DFT results

| formula | symmetry | system | method | remark | result |
|---|---|---|---|---|---|
| cubic HfTiMoPt | F-43m | - | r2SCAN | - | interband ε2 (0.5 eV) 60; interband ε2 (0.75 eV) 55; interband ε2 (1 eV) 37; interband ε2 (1.25 eV) 43; interband ε2 (1.5 eV) 41; interband ε2 (2 eV) 26 |
| rhombohedral ZnInPS | R3m | tin replacing indium (Sn_In), Δμ at the growth limit of lowest defect ΔHf | r2SCAN with HSE06 band edges | further charges may be stable | formation energy with Fermi level in mid gap -0.02 eV |
| rhombohedral Ga2Al3As4P | R3m | - | PET-OMat-S (machine-learned potential) | - | shear modulus (Hill average) 41.01 GPa; Young's modulus (Hill average) 102.1 GPa; elastic constant C11 128.6 GPa; elastic constant C12 40.10 GPa; elastic constant C13 31.36 GPa; elastic constant C33 137.2 GPa |
| hexagonal Ce2In | P63/mmc | - | r2SCAN | - | site moments (In) -0.11 μB |
| trigonal W3TaSi2C6 | P3m1 | - | MACE-MPA-0 (machine-learned potential) | without LO-TO splitting | highest zone-center phonon 667 cm-1 |
| rhombohedral Cu2Ti3P6TeO24 | R3 | - | r2SCAN | - | field gradient Vzz (Te) -0.79 ×10²¹ V/m²; field gradient's asymmetry (Te) 0.00 |
| orthorhombic La2NiSi3 | Fmmm | - | r2SCAN | - | shear modulus 64.9 GPa; Young's modulus 158 GPa; Poisson ratio 0.22; density 5.51 g/cm³; hydrostatic bulk modulus 93.7 GPa; universal anisotropy index 0.08 |
| Zr4NiGa3 | Pmm2 | - | r2SCAN | - | colour CIELAB (L*) 73; colour CIELAB (a*) 1; colour CIELAB (b*) 3; colour CIELAB (C*) 3 |
| BaZnP2O7 | P-1 | - | B3LYP | - | formation energy -2.59 eV/atom |
| monoclinic SnS2 | P21/c | - | rev-vdW-DF2 | - | barrier to sliding 2.99 meV/Å²; barrier to sliding, at the harder gap if there are two 2.99 meV/Å² |
| monoclinic Ba8Pd2Ag | C2/m | - | r2SCAN | - | volume 51.2 Å³/atom |
| orthorhombic V5Cr | Cmmm | - | r2SCAN | - | bulk modulus 165 GPa |